{"formula": "KCuSi10O21", "sg": "P2/c", "xc": "r2SCAN+rVV10", "shear modulus [GPa]": 32, "E-modulus [GPa]": 76}
{"formula": "Ba2CuTeO6", "sg": "I4/mmm", "xc": "r2SCAN+U", "ΔEf [eV per atom]": -2.09}